Calculated properties

When holes in O6RhScSr3 (#167) is calculated with r²SCAN + spin-orbit coupling, the thermoelectric power (TEP) at room temperature with doping of 1e+18 per cubic centimetre is 678 uV/K, the thermoelectric power (TEP) at room temperature with doping of 1e+19 per cubic centimetre is 481 uV/K, the thermoelectric power (TEP) at room temperature with doping of 1e+20 per cubic centimetre is 291 uV/K and the thermoelectric power (TEP) at room temperature with doping of 1e+21 per cubic centimetre is 134 uV/K.
We ran DFT (r2SCAN) on Rh4Si4Sr (#137) and found that its Si–Si nearest-neighbor distance is 2.38 angstrom, its Rh–Si nearest-neighbor distance is 2.39 angstrom and its Sr–Si nearest-neighbor distance is 3.21 angstrom.